DFT results

| Crystal | Space group | Functional | Result |
|---|---|---|---|
| tetragonal Cu1 In2 Li1 Te4 | I-42m | B3LYP | cell volume (Z = 2) 534.2 Å³ |
| orthorhombic Ge1 Si2 Sn1 Zr6 | Amm2 | r²SCAN | cell volume 398.6 Å³; number of formula units Z 2 |
| Pd2AuSn | Fm-3m | r²SCAN | cell volume (16 atoms) 270.3 Å³ |
| monoclinic S6 Sb8 Se5 Te1 | Pm | PBE+D3(BJ) | cell volume 507.5 Å³; number of atoms in the cell 20; volume per atom 25.37 Å³ |
| orthorhombic Hf2 N4 V1 Zr1 | Pmmm | MS1 | cell volume 89.74 Å³; number of atoms in the cell 8 |
| tetragonal Br1 P1 Zn2 | I-42d | PBEsol+D3(BJ) | cell volume 353.8 Å³; number of atoms in the cell 16; volume per atom 22.11 Å³ |
| TaVRu2 | P4/mmm | r²SCAN | cell volume (4 atoms) 58.38 Å³; volume per atom 14.60 Å³ |
| rhombohedral Al1 N2 Ti1 | R-3m | r²SCAN | cell volume (hexagonal axes, Z = 3) 107.0 Å³ |